DFT results

Calculations on triclinic C9H14AgN3O5 (P-1, triclinic) with r2SCAN+rVV10 yield a modulus of elasticity in shear of 6.0 GPa, an elastic modulus (E) of 16.2 GPa, a Poisson ratio (ν) of 0.35, a density of 2.03 g cm⁻³, a bulk modulus B of 16.3 GPa and an elastic anisotropy index Aᵁ of 3.0.
With HSE06, we obtain for tetragonal Cs$_{2}$HgSnSe$_{4}$ (I$\bar{4}$, no. 82) a lowest Γ-point phonon frequency excluding acoustic modes (imaginary reported as negative) of 16.13 cm⁻¹.
Calculations on Rh(111)/thortveitite-structured Y$_{2}$Si$_{2}$O$_{7}$(111) with r2SCAN+rVV10 with HSE06 band edges yield an electron injection barrier of 2.84 eV.
Calculations on monoclinic LiWP$_{2}$O$_{7}$ (P2$_{1}$, no. 4) with r2SCAN+U yield a 300 K effective density of valence-band states N$_{V}$ of 9.2e+20 per cm³, a splitting between the top valence band and the next same-spin band of 0.00 eV and a depth of the opposite-spin valence-band top below the VBM of 2.27 eV.
Calculations on monoclinic Li$_{4}$MnHfO$_{6}$ (C2, no. 5) with r2SCAN+U shifted to the HSE06 gap yield a refractive index at 589 nm normal to the ab plane of 2.02, a refractive index along the a axis at 589 nm of 2.12 and a refractive index n$_{b}$ at 589 nm of 2.13.
With PBE0, we obtain for trigonal SnMg$_{2}$S$_{3}$ (P3m1, no. 156) a calculated energy gap of 2.3 eV.
With HSE06, we obtain for orthorhombic La$_{3}$NbO$_{7}$(001) surface (C222$_{1}$, no. 20) (La$_{2}$O$_{3}$-terminated, with O beneath, from the bulk band edges) a surface ionization potential (IP) of 4.8 eV.
With r2SCAN, we obtain for rhombohedral Bi$_{2}$MgSnO$_{6}$ (R3, no. 146) a compression modulus of 93 GPa.
Calculations on tetragonal MnNiRh$_{2}$ (P4/mmm, no. 123) with r2SCAN yield a number of electrons in occupied 3d states per Mn atom of 5.5, an occupied Mn 3d band centre relative to E$_{F}$ of -2.78 eV, a number of electrons in occupied 3d states per Ni atom of 8.8, an occupied Ni 3d band centre relative to E$_{F}$ of -1.88 eV, a number of electrons in occupied 4d states per Rh atom of 8.3 and an occupied Rh 4d band centre relative to E$_{F}$ of -2.85 eV.
With r2SCAN, we obtain for tetragonal LaPdZnSi$_{2}$ (I$\bar{4}$m2, no. 119) a La-site V$_{zz}$ of 1.96 ×10²¹ V/m², an electric field gradient asymmetry η at the lanthanum nucleus of 0.00, an unsigned quadrupole coupling constant (QCC) of La of 9.78 MHz, a maximum lanthanum nuclear quadrupole resonance (NQR) frequency of 2.10 MHz, a Pd-site V$_{zz}$ of -4.35 ×10²¹ V/m² and an electric field gradient asymmetry η at the palladium nucleus of 0.00.
Calculations on hexagonal SrLaIn(11$\bar{2}$0) surface (P6$_{3}$/mmc, no. 194) (11.2 Å thick layer) with LDA yield an E$_{vac}$ − E$_{F}$ of 3.3 eV.
Calculations on alpha-calcium diphosphate with r2SCAN (remark: elastically unstable) yield a C46 of -10.2 GPa.
Calculations on tetragonal TlPb$_{4}$Se$_{5}$ (I4/mmm, no. 139) with r2SCAN yield a total magnetic moment per atom of 0.0 Bohr magnetons per atom.
With HSE06 with spin-orbit coupling, we obtain for orthorhombic indium(I) iodide (InI) (Cmcm, no. 63) (r2SCAN+rVV10 optimized structure) a calculated energy gap of 1.4 eV.
Calculations on the (331) surface of Zr2CoNi (Fm-3m) with r2SCAN yield a surface energy per unit area of 1.9 J m-2.
With rVV10, we obtain for orthorhombic Zn$_{2}$Cl$_{3}$Br (Pmm2, no. 25) a G$_{VRH}$ of 10.15 GPa, a VRH-averaged elastic modulus E of 26.34 GPa and a Poisson's ratio (Voigt–Reuss–Hill average) of 0.297.